{"formula": "Cu3Mn5Cl16", "sg": "Cm", "xc": "r2SCAN+U", "magnetisation [T]": 0.087}
{"formula": "La₂RhSi", "sg": "P2₁/m, No. 11", "xc": "DFT-r2SCAN", "interband ε2 (0.5 eV)": 48, "interband ε2 (0.75 eV)": 33, "interband ε2 (1 eV)": 28, "interband ε2 (1.25 eV)": 23, "interband ε2 (1.5 eV)": 22, "interband ε2 (2 eV)": 16}
{"formula": "La₂IrPd₃In₂", "sg": "P3m1, No. 156", "xc": "DFT-r2SCAN", "unscreened plasma energy of free electrons [eV]": 3.99, "least unscreened plasma energy over polarisations [eV]": 2.74, "lowest plasmon [eV]": 11.62, "plasmonic quality −ε1/ε2 at 633 nm": 0.36, "sunlight absorbed by an opaque piece [%]": 40, "daylight through a 10 nm film [%]": 35}
{"formula": "Ca3HfSn2N6", "sg": "P-3m1", "xc": "r2SCAN+rVV10", "density [g/cm³]": 6.64, "energy above competing phases [meV/atom]": 0, "cohesive energy [eV/atom]": 5.18}
{"formula": "Cd₃ZnSe₄", "sg": "P-43m, No. 215", "xc": "r2SCAN+rVV10", "shear modulus [GPa]": 17.2, "Young's modulus [GPa]": 46.8, "Poisson ratio": 0.36, "density [g/cm³]": 5.57, "hydrostatic bulk modulus [GPa]": 57.1, "universal anisotropy index": 1.1}
{"formula": "tolovkite (IrSbS)", "sg": "P213", "case": "wavelength: 405, thickness: 500, diameter: 20, bias: 1.2, gap: HSE06, bands: semilocal", "xc": "AMSET (on r2SCAN's bands)", "mobility of electrons in the photodiode [cm²/(V s)]": 33.5, "mobility of holes in the photodiode [cm²/(V s)]": 164.8}
{"formula": "film of PdZn on 3C-SiC(001)", "xc": "r2SCAN with HSE06 band edges", "remark": "this method failed its lab check", "electron barrier [eV]": 0.86, "hole barrier [eV]": 1.36}
{"formula": "Mg₃MnTa₂N₆", "sg": "C2/m, No. 12", "xc": "DFT-r2SCAN", "states at the Fermi level [per eV per atom]": 0.098}
{"formula": "Y₅Ir", "sg": "C2/m, No. 12", "xc": "DFT-r2SCAN", "elastic constant (C11) [GPa]": 90.3, "elastic constant (C12) [GPa]": 31.5, "elastic constant (C13) [GPa]": 19.4, "elastic constant (C22) [GPa]": 115, "elastic constant (C23) [GPa]": 34.4, "elastic constant (C33) [GPa]": 74.4}
{"formula": "AgRhF6", "sg": "P-1", "xc": "DFT-r2SCAN", "elastic constant (C11) [GPa]": 55.2, "elastic constant (C12) [GPa]": 13.8, "elastic constant (C13) [GPa]": 28.7, "elastic constant (C22) [GPa]": 37.4, "elastic constant (C23) [GPa]": 20.6, "elastic constant (C33) [GPa]": 58.5}
{"formula": "GaRuF₆", "sg": "R-3, No. 148", "case": "(10-14) slab, top layer F, then F and GaRuF₂, from the bulk band edges", "xc": "DFT-HSE06", "surface electron affinity [eV]": 5.58}
{"formula": "Ca₃ZnMnO₆", "sg": "R-3c, No. 167", "case": "calculated at 300 K", "xc": "r2SCAN+U", "lattice thermal conductivity [W/(m K)]": 3.7, "isotopically pure lattice thermal conductivity [W/(m K)]": 3.7, "lattice thermal conductivity in 100 nm grains [W/(m K)]": 3.1, "lattice thermal diffusivity [mm²/s]": 1.3, "isochoric heat capacity [MJ/(m³ K)]": 2.87, "heat capacity weighted anharmonic linewidth percent of frequency": 3.2}